r²SCAN+D3(BJ) gives bismuthinite (Bi₂S₃) (-1.5% biaxial strain parallel to (100)) a maximum distance from S to its first-shell neighbors of 2.984 Å and an out-of-plane strain normal to (100) of 1.473 %.
r²SCAN+D3(BJ) gives thiourea (CH₄N₂S) phase VI (at 4 GPa) a maximum distance from S to its first-shell neighbors of 1.705 Å and a volume change of -15.78 %.